DFT results

With r2SCAN, we obtain for Ti3B3N (Cmcm) a volume of the conventional unit cell of 263.6 Å³ and a number of atoms in the cell of 28.
Calculations on MgPb2SnS4 (P2/m) with HISS yield a cell volume V (8 atoms) of 189.8 Å³.
Calculations on rhombohedral Ag2Au2BaSb2 (R-3m) with r2SCAN+rVV10 yield a volume of the conventional unit cell (hexagonal axes) of 504.6 Å³ and a number of formula units Z of 3.
Calculations on orthorhombic BMn2 (Fddd) with MACE-MPA-0 (machine-learned potential) yield a volume of the conventional unit cell (48 atoms) of 425.1 Å³.
With r2SCAN+rVV10, we obtain for monoclinic Ca2MgTe4Y (P2/m) a volume of the conventional unit cell (8 atoms) of 237.1 Å³.
Calculations on rhombohedral Mg2Rh3Sb2 (R3m) with r2SCAN yield a unit-cell volume (hexagonal axes, Z = 3) of 363.7 Å³.
Calculations on orthorhombic Co6CuTi5 (Immm) with r2SCAN+rVV10 yield a volume of the conventional unit cell (24 atoms) of 295.4 Å³.
Calculations on orthorhombic F5LuSr (Immm) with r2SCAN yield a unit-cell volume of 269.1 Å³ and a number of atoms in the cell of 14.